We ran hybrid DFT (HSE06) on NaPb2LaSe4 (space group I4/mmm) and found that its theoretical least direct gap is 1.36 eV, its theoretical band gap with spin-orbit coupling is 0.59 eV, its density is 6.43 g/cm³ and its energy above competing phases is 0 meV/atom.
When BeZnS2 (space group P-4m2) (+1% [100] uniaxial strain) is calculated with PBEsol on HSE06 bands + SOC (remark: doubtful), the electron mobility at 300 K (mean over directions) is 129.0 cm²/(V s), the electron mobility at 300 K (along the stress) is 111.3 cm²/(V s), the electron mobility at 300 K (across the stress, on average) is 137.8 cm²/(V s), the hole mobility at 300 K (mean over directions) is 98.09 cm²/(V s), the hole mobility at 300 K (along the stress) is 34.26 cm²/(V s) and the hole mobility at 300 K (across the stress, on average) is 130.0 cm²/(V s).
When Al3InN4 (space group Cm) is calculated with DFT (PBEsol), the mean distance from In to its 4 nearest neighbours is 2.097 Å and the mean distance from Al to its 4 nearest neighbours is 1.922 Å.
When Rb2AgAu (space group Fm-3m) is calculated with DFT (r2SCAN), the density is 5.49 g/cm³, the cohesive energy is 2.02 eV/atom and the states at Fermi level is 0.04 per eV per atom.
When C15 LaOs2 (space group Fd-3m) is calculated with DFT (PBE), the density is 14.80 g/cm³, the energy above competing phases is 62 meV/atom, the cohesive energy is 7.03 eV/atom and the states at Fermi level is 1.22 per eV per atom.
When LaIr2B2 (space group Fddd) is calculated with DFT (r2SCAN), the root-mean-square Fermi velocity is 4.37 10⁵ m/s.
We ran DFT (PBEsol) on Pd3ZnPbS2 (space group R-3m) and found that its density is 8.38 g/cm³ and its states at Fermi level is 0.27 per eV per atom.
When Sr2MnMoO6 (space group I4/m) is calculated with DFT (r2SCAN), the net moment is 0.00 μB per atom.